Simulation summary

| formula | symmetry | case | method | remark | result | measured |
|---|---|---|---|---|---|---|
| Mn2 Pd9 Sc1 | P4/mmm | - | r²SCAN | - | energy above hull (E<sub>hull</sub>) 5 meV/atom; cohesion energy 4.48 eV/atom; density of states at the Fermi level 0.71 per eV per atom; Sommerfeld parameter γ from the bare DOS at E<sub>F</sub> 20.0 mJ/(mol K²); density 10.17 g/cc | - |
| Co2Si | Pbcm | - | r²SCAN | - | energy above hull (E<sub>hull</sub>) 73 meV/atom; cohesion energy 4.95 eV/atom; density of states at the Fermi level 0.43 per eV per atom; Sommerfeld parameter γ from the bare DOS at E<sub>F</sub> 3.00 mJ/(mol K²); density 7.42 g/cc | Co2Si (orthorhombic, Pnma): density 7.43 g/cm³ |
| Ag1 Ga4 Sc1 | Immm | - | r²SCAN | - | energy above hull (E<sub>hull</sub>) 84 meV/atom; cohesion energy 3.30 eV/atom; density of states at the Fermi level 0.32 per eV per atom; Sommerfeld parameter γ from the bare DOS at E<sub>F</sub> 4.56 mJ/(mol K²); density 6.84 g/cc | - |
| amorphous Al34Ba30La28Si8 oxide | - | - | r2SCAN+rVV10 | a learned potential made the glass | vibrational entropy (300 K) 2.77 k_B per atom; phonon zero-point energy 66.2 meV/atom | - |
| Al5 Ca1 Pt2 | Immm | - | r²SCAN | - | energy above hull (E<sub>hull</sub>) 48 meV/atom; cohesion energy 4.79 eV/atom; density of states at the Fermi level 0.27 per eV per atom; Sommerfeld parameter γ from the bare DOS at E<sub>F</sub> 5.12 mJ/(mol K²); density 6.43 g/cc; formation energy E<sub>f</sub> calculated with spin–orbit coupling (SOC) -0.860 eV/atom | - |
| BaLaRh2N2 | P-4m2 | - | r²SCAN | - | energy above hull (E<sub>hull</sub>) 0.0 meV/atom; cohesion energy 5.24 eV/atom; density of states at the Fermi level 0.33 per eV per atom; Sommerfeld parameter γ from the bare DOS at E<sub>F</sub> 4.68 mJ/(mol K²); density 7.30 g/cc | - |
| In7 Sb1 | Fm-3m | - | r²SCAN | - | cohesion energy 2.38 eV/atom; density of states at the Fermi level 0.41 per eV per atom; Sommerfeld parameter γ from the bare DOS at E<sub>F</sub> 7.76 mJ/(mol K²); density 7.18 g/cc; formation energy E<sub>f</sub> calculated with spin–orbit coupling (SOC) 0.034 eV/atom | - |
| Mo2 O3 | R-3c | +1% uniaxial strain along [11-20] | PBEsol+DMFT | - | Sommerfeld constant 1.170 mJ/(mol K²) | - |